DFT results

M'-YTaO$_4$, titanium substituting for tantalum ($\mathrm{Ti_{Ta}}$) by r²SCAN with HSE06 band edges (remark: further charges may be stable) -> (-/2-) CTL above the VBM 5.31 eV, (-/2-) CTL below the CBM 0.37 eV
orthorhombic Bi$_2$O$_2$(TeO$_3$) (Aem2), antimony substituting for tellurium ($\mathrm{Sb_{Te}}$) by DD-RSH-CAM -> (+/-) CTL above the VBM 1.73 eV, (+/-) CTL below the CBM 2.05 eV